formula & symmetry & case & theory & remark & result \\
\hline
Au2In2Sb & P-3m1 & -2% biaxial strain in the (0001) plane & PBEsol+D3 & doubtful & density of states within about 0.2 eV of the Fermi energy 0.371 states/eV per atom \\
AlZn₂BaGe & I4mm & - & r²SCAN & - & V/N 22.0 Å³/atom \\
TiZnF₆ & Fm3̄m & at 4 GPa & PBEsol & - & V/N 14.1 Å³/atom \\
half-Heusler SnIrNb & - & - & r²SCAN & - & niobium phonon band centre 197 1/cm; iridium phonon band centre 141 1/cm; tin phonon band centre 161 1/cm \\
TaCr2Si6 & C222 & - & r²SCAN & - & second-order elastic constant C11 375 GPa; second-order elastic constant C12 65.7 GPa; second-order elastic constant C13 87.3 GPa; second-order elastic constant C22 406 GPa; second-order elastic constant C23 91.6 GPa; second-order elastic constant C33 433 GPa \\
Pnnm PtO₂(010) deposited on F4̄3m GaP(110) & - & - & r2SCAN+rVV10 with HSE06 band edges & - & E_v(film) - E_v(substrate) -0.49 eV; E_c(film) - E_c(substrate) -0.59 eV \\
Y3Ag3TeS8 & R-3m & - & r²SCAN & - & shear modulus μ 17.2 GPa; Young modulus 47.1 GPa; Poisson's ratio ν 0.37; density 4.73 g/cm^3; bulk modulus under hydrostatic loading 57.4 GPa; universal elastic anisotropy (A_U) 4.2 \\
monoclinic Al₂Lu₄O₉ & - & - & HSE06 & - & calculated minimum direct band gap 5.79 eV; calculated E_gap with SO coupling 5.55 eV \\
Tl₂BaS₂Se₂ & Cccm & - & PBEsol & without LO-TO splitting & highest-frequency Γ mode without LO–TO splitting 294 1/cm \\
ZrGdSb & I4/mmm & - & r2SCAN+rVV10 & - & formation energy -0.95 eV/atom \\
CaP4O11 & Cmce & Y on Ca's site, in the growth that favours it most & r2SCAN with HSE06 band edges & further charges may be stable & defect formation energy E^f for a mid-gap Fermi level 0.44 eV \\
NiCa₂P & Amm2 & - & r²SCAN & - & reflectance at 450 nm 31 %; reflectance at 550 nm 44 %; reflectance at 633 nm 42 %; reflectance at 650 nm 43 % \\
Pt₉Ta₂Mg & P4/mmm & - & r²SCAN & - & unscreened Drude plasma frequency ħω_p 2.02 eV; solar energy absorption of an opaque layer 42 %; T_lum (film thickness 10 nm) 12 %; width of the hyperbolic region 0.00 eV; average interband contribution to Im(ε) in the 800–2500 nm range 28 \\
Sn₂RhMg₆ & P6̄2m & - & r²SCAN & - & CIE L* 83; CIELAB a* (+ red, − green) 3; CIELAB b* (+ yellow, − blue) 2; chroma C* 3 \\
Na2AuP & Cmcm & - & r2SCAN + spin-orbit coupling & - & spin splitting of the valence band 0.00 meV; k-linear spin-splitting coefficient of the valence band 0.00 eV Å; SOC-induced conduction-band spin splitting 0.00 meV; spin-splitting coefficient α_CB 0.00 eV Å \\
K on InAlAs2(110) & - & - & r²SCAN & - & areal energy density of the interface -0.268 J/m^2 \\
Ni5Ga2Ge & I4/mmm & - & r²SCAN & - & absolute value of eQV_zz/h at the germanium nucleus 1.58 MHz; highest Ge NQR frequency 0.264 MHz \\
phenakite-type MoLi₂O₄ & - & (213̄1) surface plane, top layer Li, then Li and O & r²SCAN & - & height of occupied surface states above the valence-band maximum (VBM) 0.16 eV; mean in-plane tensile surface stress 0.0 N/m \\
Ga₃Pd₂Ca₃Ge & P31m & Ge_Ga⁰, 27-atom cell, from the pure elements & MACE-MPA-0 (machine-learned potential) & - & formation energy E_f 0.16 eV \\
amorphous In₂O₃-SnO₂-Ga₂O₃ (molar ratio 44.4:51.9:3.7) & - & - & r2SCAN+rVV10 & a learned potential made the glass; this method failed its lab check; its conductivities tend to be low & harmonic (Allen-Feldman) thermal conductivity at 100 K 0.438 W/m·K; harmonic (Allen-Feldman) thermal conductivity at 150 K 0.574 W/m·K; harmonic (Allen-Feldman) thermal conductivity at 200 K 0.669 W/m·K; harmonic (Allen-Feldman) thermal conductivity at 250 K 0.734 W/m·K; harmonic (Allen-Feldman) thermal conductivity at 400 K 0.835 W/m·K; harmonic (Allen-Feldman) thermal conductivity at 500 K 0.865 W/m·K \\
ordered In₀.₈₇₅Ga₀.₁₂₅Se₀.₅S₀.₅ & P3m1 & - & PET-MAD-S 1.6+D3(BJ) (machine-learned potential) & - & C44 9.80 GPa; Poisson's ratio ν_H in the Hill approximation 0.276 \\
NbBiBa₂O₆ & R3̄ & - & r2SCANh & - & optical dielectric constant 5.18; lowest optical phonon frequency at Γ 22 1/cm; highest phonon frequency at Γ with the non-analytical term correction 769 1/cm \\
Mn₃Cs₄Cl₁₀ & I4/mmm & - & r2SCAN + spin-orbit coupling & - & magnetic anisotropy constant K 0.0053 MJ/m³; MAE 0.0053 meV per magnetic atom \\
CeBaTlBr₆ & P3̄1c & - & r2SCAN+U & - & net magnetization 0.11 Bohr magnetons per atom \\